DFT results

Task: estimate the GGA-PBEsol result for HfV2N3 (No. 164).
Answer: unit-cell volume 56.61 Å³ and number of atoms in the cell 6

Task: estimate the HSE result for AlB2-type BaGa2 (P6/mmm).
Answer: unit-cell volume (Z = 1) 87.73 Å³ and volume per atom 29.24 Å³

Task: estimate the PET-OMat-S (machine-learned potential) result for Ga4PAsSb2 (No. 156).
Answer: unit-cell volume 208.9 Å³ and number of formula units Z 1

Q: What does MACE-MPA-0 (machine-learned potential) give for rhombohedral BiAlO3 (No. 161)?
A: The unit-cell volume (hexagonal axes, Z = 6) is 348.5 Å³.

Task: estimate the r²SCAN result for TaVN2 (No. 164).
Answer: unit-cell volume 117.3 Å³ and number of formula units Z 3

Q: What does HSE12s give for Cs3RbTlBr5 (P1)?
A: The unit-cell volume is 457.0 Å³ and the number of atoms in the cell is 10.

Q: What does SG4 give for Y3Au2Mg3 (P-62m)?
A: The unit-cell volume is 193.6 Å³ and the number of atoms in the cell is 8.

Task: estimate the r²SCAN result for AuMgBi (No. 166).
Answer: unit-cell volume (hexagonal axes) 450.6 Å³, number of formula units Z 6 and volume per atom 25.03 Å³

Q: What does HSE give for La2Pt2O7 (Fd-3m)?
A: The unit-cell volume is 1154 Å³, the number of atoms in the cell is 88 and the volume per atom is 13.11 Å³.

Task: estimate the GGA-PBEsol result for CeNiPb (No. 194).
Answer: unit-cell volume (Z = 2) 130.7 Å³

Task: estimate the r²SCAN result for Ti3Cr2PdGe3 (No. 38).
Answer: unit-cell volume (Z = 2) 274.5 Å³ and volume per atom 15.25 Å³

Q: What does r²SCAN give for ZrGe2Si3N8 (No. 5)?
A: The unit-cell volume (Z = 2) is 307.7 Å³.

Q: What does r²SCAN give for half-Heusler LaPtBi (F-43m)?
A: The unit-cell volume is 333.6 Å³, the number of formula units Z is 4 and the volume per atom is 27.80 Å³.

Q: What does r²SCAN give for Zn3SnO (No. 221)?
A: The unit-cell volume (5 atoms) is 78.38 Å³.

Task: estimate the MACE-MPA-0 (machine-learned potential) result for KNaSrCaI6 (No. 146).
Answer: unit-cell volume (hexagonal axes) 1356 Å³ and number of formula units Z 3

Task: estimate the r²SCAN result for Pt2Mg3 (No. 12).
Answer: unit-cell volume (Z = 2) 183.5 Å³

Q: What does PBE+D3(BJ) give for AlB2As3 (No. 187)?
A: The unit-cell volume is 210.8 Å³ and the number of atoms in the cell is 12.

Task: estimate the r²SCAN result for Co2Mn10S7 (No. 115).
Answer: unit-cell volume (Z = 1) 353.6 Å³ and volume per atom 18.61 Å³

Q: What does r²SCAN give for Cs2S (No. 61)?
A: The unit-cell volume is 1009 Å³ and the number of atoms in the cell is 24.

Task: estimate the GGA-PBEsol result for Sn2SeTe (No. 129).
Answer: unit-cell volume 229.2 Å³ and number of formula units Z 2

Q: What does AM05 give for CsBiIn2Br6 (R3)?
A: The unit-cell volume (hexagonal axes, 30 atoms) is 1270 Å³.

Task: estimate the r²SCAN result for SrPbTi2O6 (R3).
Answer: unit-cell volume (hexagonal axes, 30 atoms) 366.9 Å³

Q: What does r²SCAN give for Ca2Ni3 (No. 212)?
A: The unit-cell volume (Z = 4) is 369.2 Å³.

Task: estimate the PBE+D3 result for Si2N2H3Cl13 (No. 1).
Answer: unit-cell volume 498.6 Å³ and number of atoms in the cell 20